Calculated properties

Q: What does PBEsol give for In2Ni2Co2CdMg (space group P-4m2) (at 4 GPa)?
A: The volumetric change is -2.794 %.